Calculated properties

1. AcAsO in Cmcm: r²SCAN electrons per atom (filled shells, Ac 6d) 1.3, band centre from the Fermi level (filled shells, Ac 6d) -3.51 eV, electrons per atom (filled shells, Ac 5f) 0.4, band centre from the Fermi level (filled shells, Ac 5f) -2.96 eV, electrons per atom (filled shells, As 4s) 1.6, band centre from the Fermi level (filled shells, As 4s) -10.60 eV
2. HfZr2Ir2PdAl3 in Amm2: r²SCAN electrons per atom (filled shells, Pd 4d) 9.3, band centre from the Fermi level (filled shells, Pd 4d) -4.30 eV, electrons per atom (filled shells, Al 3p) 2.3, band centre from the Fermi level (filled shells, Al 3p) -3.15 eV
3. CoTl2LiF6 in Immm: r2SCAN+U electrons per atom (filled shells, Tl 6s) 1.9, band centre from the valence band top (filled shells, Tl 6s) -1.85 eV, electrons per atom (filled shells, Tl 6p) 0.5, band centre from the valence band top (filled shells, Tl 6p) -3.60 eV, electrons per atom (filled shells, Co 3d) 6.6, band centre from the valence band top (filled shells, Co 3d) -5.55 eV
4. Ga3IrBa in Pm-3m: r²SCAN electrons per atom (filled shells, Ga 4p) 2.1, band centre from the Fermi level (filled shells, Ga 4p) -3.69 eV
5. AuLaBaS3 in Pnma: r2SCAN+rVV10 electrons per atom (filled shells, Ba 5p) 6.0, band centre from the valence band top (filled shells, Ba 5p) -12.54 eV, electrons per atom (filled shells, La 5d) 1.8, electrons per atom (filled shells, La 4f) 0.2, band centre from the valence band top (filled shells, La 4f) -1.61 eV, electrons per atom (filled shells, Au 5d) 9.6
6. AlCu2Ni4 in P21/m: r²SCAN electrons per atom (filled shells, Ni 3d) 8.9, band centre from the Fermi level (filled shells, Ni 3d) -1.82 eV, electrons per atom (filled shells, Cu 3d) 9.7, band centre from the Fermi level (filled shells, Cu 3d) -3.25 eV, electrons per atom (filled shells, Al 3p) 2.6, band centre from the Fermi level (filled shells, Al 3p) -4.26 eV
7. GaAuTi2 in Cmmm: r²SCAN electrons per atom (filled shells, Ga 4p) 2.6, band centre from the Fermi level (filled shells, Ga 4p) -3.15 eV
8. ZnRhMg2Sr in P4/mmm: r²SCAN electrons per atom (filled shells, Rh 4d) 9.1, band centre from the Fermi level (filled shells, Rh 4d) -2.42 eV, electrons per atom (filled shells, Zn 3d) 10, band centre from the Fermi level (filled shells, Zn 3d) -6.90 eV